DFT results

r2SCAN run on orthorhombic BaNi2Al3 [Cmcm] finished: intraband plasma frequency = 2.75 eV, root-mean-square Fermi velocity = 3.39 ×10⁵ m/s, ρ0 × λ = 24.1 ×10⁻¹⁶ Ω m², minimum plasma frequency = 2.57 eV, highest plasma frequency ωp in any direction = 2.97 eV, figure of merit ρλ along the optimal transport axis = 19.1 ×10⁻¹⁶ Ω m²
r2SCAN+rVV10 run on Pb0.867Rh0.133Se [Fm-3m], random alloy (remark: The cell didn't keep the structure that is given, since its atoms moved up to 1.2 Å from their sites, so its values are those of a distorted form) finished: ΔE_mix = 51.6 meV atom⁻¹, ΔH_mix/[x(1 − x)] = 0.894 eV per shared site, net magnetic spin moment μ_spin = 0.03 μB/atom, crystallographic density Dx = 8.26 g/cm^3, departure of the cell volume from Vegard's law (positive if larger) = 1.2 %
r2SCAN run on zinc-blende GaP [F-43m], O on P's site next to S on P's site finished: E_bind (energy cost of separating the pair) for (O_P-S_P)^{2+} from O_P^{1+} + S_P^{1+} = -0.19 eV
r2SCAN run on hexagonal LaHgGa [P-6m2] finished: atomic volume = 25.3 Å^3/atom
r2SCAN+rVV10 run on antiperovskite Ba3SnO [Pm-3m] (remark: has imaginary modes) finished: lowest phonon frequency ω_min (imaginary shown as negative) = -12 cm^-1
r2SCAN run on RhPdPt2 [P4/mmm] finished: paramagnetic Curie temperature θp = 196 K
r2SCAN run on orthorhombic NbMo [Imma] finished: a-axis length = 4.543 Å, cell length b = 4.549 Å, c-axis length = 6.438 Å, crystallographic density Dx = 9.427 g/cm^3, average distance from each atom to its closest neighbor = 2.784 Å, mean separation ⟨d⟩ between molybdenum and its 8 closest neighbors = 2.785 Å
r2SCAN run on hexagonal Ta2ZnC [P6_3/mmc] finished: crystallographic density Dx = 12.82 g/cm^3, decomposition energy ΔEd (compound minus competing phases) = 79 meV atom⁻¹, cohesive energy (E_coh) = 6.70 eV atom⁻¹, density of states at the Fermi energy = 0.23 per eV per atom
r2SCAN+rVV10 run on cubic Fr2LiSbAt6 [Fm-3m], Sb-121 Moessbauer spectrometry finished: chemical isomer shift of antimony with respect to InSb = -7.63 mm/s, eQV_zz(Sb) = 0.00 mm/s
r2SCAN+rVV10 run on orthorhombic Sr2TlN [Cmcm] finished: mean imaginary part of the interband dielectric function from 800 to 2500 nm = 11
r2SCAN run on rhombohedral Cd2Fe3Si [R-3m], ε_biax = +2.4% in the (0001) plane, all other strains zero finished: lowest ω_opt(Γ) (< 0 if imaginary) = 98.08 cm^-1
r2SCAN+rVV10 run on Tl3Cr2UTe6 [C2/m] finished: size of the spin moment per chromium atom with spin-orbit interaction included = 3.45 μB, size of the spin moment per uranium atom with spin-orbit interaction included = 2.25 μB, net spin magnetisation including spin-orbit coupling = 8.91 μB per formula unit
r2SCAN+rVV10 run on trigonal Zr2Ni4GaSb [P-3m1], uniaxially strained by +2% along [1-100], zero transverse strain finished: DOS near EF (about ±0.2 eV) = 0.518 states/eV per atom
rVV10 run on tetragonal Sr4BiTeSBr [I-4m2] finished: ΔEf = -1.74 eV atom⁻¹
r2SCAN+U run on FeTi2O5 [Cmcm] finished: average atomic basin volume of iron from Bader analysis = 10.1 Å^3, average atomic basin volume of titanium from Bader analysis = 7.0 Å^3, average atomic basin volume of oxygen from Bader analysis = 13.8 Å^3
r2SCAN+rVV10 run on HgCd2Te3 [Cmc21] finished: elastic stiffness constant C44 = 10.9 GPa, elastic stiffness constant C55 = 10.8 GPa, elastic stiffness constant C66 = 12.1 GPa
r2SCAN + spin-orbit coupling run on tetragonal CrPt2Cu [I4/mmm] finished: orbital magnetic moment of chromium with spins along [110] = 0.070 μB, orbital magnetic moment of chromium with spins along [1 −1 0] = 0.068 μB
r2SCAN + spin-orbit coupling run on monoclinic CaBi2O4 [C2/c] finished: valence-band spin-splitting energy = 0.00 meV, valence-band spin-splitting constant = 0.00 eV Å, conduction-electron spin splitting = 0.00 meV, CB spin-splitting coefficient α = 0.00 eV Å
r2SCAN+rVV10 shifted to the HSE06 gap run on monoclinic PbIn2UCl8 [P2/m] finished: n(0) = 1.96, high-frequency relative permittivity = 3.86, real refractive index (589 nm) = 2.06, long-wavelength birefringence = 0.175, birefringence value (Δn) at λ = 589 nm = 0.253, direct absorption edge (α = 1 μm⁻¹) = 2.41 eV
SevenNet-0 (machine-learned potential) run on rhombohedral HgBiP [R3m] (remark: doubtful: it relaxed to a cell whose proportions differ from the given one's by over 8%) finished: lowest ω_opt(Γ) (< 0 if imaginary) = 23.02 cm^-1
PBEsol run on orthorhombic ZnHOF [Pmn2_1] finished: lowest ω_opt(Γ) (< 0 if imaginary) = 96.57 cm^-1, mean high-frequency relative permittivity = 3.089, mean long-wavelength refractive index = 1.758
r2SCAN run on rhombohedral Mn4SnSe8 [R-3m] finished: N(EF) including spin-orbit coupling = 0.44 per eV per atom
r2SCAN+U run on orthorhombic Sr2Mo2O5N [Pmmm] finished: mean net atomic charge of Sr from Bader analysis = 1.63 e, mean net atomic charge of Mo from Bader analysis = 2.38 e, mean net atomic charge of O from Bader analysis = -1.30 e, mean net atomic charge of N from Bader analysis = -1.49 e
r2SCAN run on orthorhombic La3PtGa10 [Pmmm] finished: volume-normalized absorption cross section of a small nanosphere in water (400–700 nm) = 13 μm²/μm³, volume-normalized absorption cross section of a small nanosphere in water (700–1350 nm) = 4.3 μm²/μm³
r2SCAN run on tetragonal TaB2 [I4_1/amd] finished: L* = 92, a* value = -2, CIELAB b* (+ yellow, − blue) = 7, chroma C* = 7
r2SCAN+rVV10 with HSE06 band edges run on cubic CoGa(110)/cubic PbS(100) Schottky contact (remark: this method failed a lab check: a barrier's change between two metals on one substrate) finished: p-type SBH = 0.879 eV
G0W0 from HSE06 run on zircon-type YAsO4 [I41/amd], on the r2SCAN structure finished: calculated smallest valence-to-conduction band separation at the same k-point = 7.67 eV
r2SCAN run on monoclinic Sc3Se2S2 [C2/m] finished: a-axis length = 12.35 Å, cell length b = 3.723 Å, c-axis length = 6.575 Å, crystallographic density Dx = 3.978 g/cm^3, average distance from each atom to its closest neighbor = 2.631 Å, β (conventional cell) = 99.48 °
r2SCAN run on Ba3Ho4O9 [R32], (10-11) surface, ending in O over O and Ba (remark: 4f levels left out) finished: calculated Eg(surface) = 3.13 eV
HSE06 run on triclinic CuSc23Se24S24 [P1] finished: calculated band gap = 0.53 eV
r2SCAN run on ScZrCo2 [P4/mmm] finished: number of 3d electrons per scandium atom in filled states = 2.0, Sc 3d-band center vs. EF (occupied states) = -1.93 eV, number of 4d electrons per zirconium atom in filled states = 3.2, Zr 4d-band center vs. EF (occupied states) = -2.30 eV, number of 3d electrons per cobalt atom in filled states = 7.8, Co 3d-band center vs. EF (occupied states) = -2.06 eV
r2SCAN shifted to the HSE06 gap run on tetragonal Fr2GaF5 [P4/mmm] finished: direct absorption edge (α = 1 μm⁻¹) = 7.42 eV, calculated absorption edge offset above Eg = 0.20 eV, direct absorption edge (α = 10 μm⁻¹) = 9.26 eV, direct contribution to the absorption coefficient at 589 nm = 0.00 per μm, theoretical maximum power conversion efficiency of a 0.5 μm thick solar cell from direct absorption = 0.0 %